Calculated properties

Compound	Symmetry	Case	Method	Remark	Result
triclinic BNdO<sub>3</sub>	-	temp. 600 K	r2SCAN meta-GGA	-	lattice thermal conductivity (a) 1.6 W/(m K); lattice thermal conductivity (b) 1.5 W/(m K); lattice thermal conductivity (c) 1.6 W/(m K)
Mn<sub>2</sub>NbTi<sub>3</sub>	P4/mmm	-	r2SCAN meta-GGA	-	wavelength (dip in reflectance) 520 nm; reflectance (dip in reflectance) 52 %
Ca<sub>4</sub>N<sub>8</sub>Nb<sub>3</sub>Zr	R-3m	-	r2SCAN meta-GGA	-	interband ε2 (0.5 eV) 13; interband ε2 (0.75 eV) 3.7; interband ε2 (1 eV) 1.7; interband ε2 (1.25 eV) 1.1; interband ε2 (1.5 eV) 0.82; interband ε2 (2 eV) 0.83
LaCu3Ru4O12	Im-3	-	r2SCAN meta-GGA	-	permittivity at 633 nm (ε2) 7.7
ReMo2Se4Te2	P3m1	-	TASK	doubtful	largest spin moment on one atom 1.053 μB
o-O<sub>5</sub>P<sub>2</sub>	-	electron carriers	HSE06 with spin–orbit coupling	-	Seebeck coefficient at 900 K (doping 1e+18 per cm³) -558 μV/K; Seebeck coefficient at 900 K (doping 1e+19 per cm³) -361 μV/K; Seebeck coefficient at 900 K (doping 1e+20 per cm³) -176 μV/K
Y3NiRh2	P-3m1	-	r2SCAN meta-GGA	-	net magnetic moment 0.00 μB/atom
La<sub>2</sub>MnS<sub>6</sub>Ti	P2<sub>1</sub>/c	temp. 300 K	r2SCAN meta-GGA	-	lattice thermal conductivity within one 100 nm grain (a) 1.0 W/(m K); lattice thermal conductivity within one 100 nm grain (b) 1.1 W/(m K); lattice thermal conductivity within one 100 nm grain (c) 1.2 W/(m K)
AlMn<sub>6</sub>Ta<sub>5</sub>	Immm	-	r2SCAN meta-GGA	-	states at the Fermi level per eV per atom of its element (Ta 5d) 0.14; states at the Fermi level per eV per atom of its element (Mn 3d) 0.93; states at the Fermi level per eV per atom of its element (Al 3p) 0.18
Sr2Zn2SiGe	P-6m2	-	PET-OMat-S (machine-learned potential)	-	shear modulus (Hill average) 35.11 GPa; Young's modulus (Hill average) 83.71 GPa; elastic constant C11 111.8 GPa; elastic constant C12 20.08 GPa; elastic constant C13 22.76 GPa; elastic constant C33 64.49 GPa
Ag<sub>3</sub>CuI<sub>4</sub>	I-42m	-	r2SCAN+rVV10	-	hole mass (in the ab plane) 0.98 m_e; hole mass (along c) 0.97 m_e
NiO<sub>6</sub>V<sub>2</sub>	P4<sub>2</sub>/mnm	-	r2SCAN+U	-	mean electron effective mass 1.70 m_e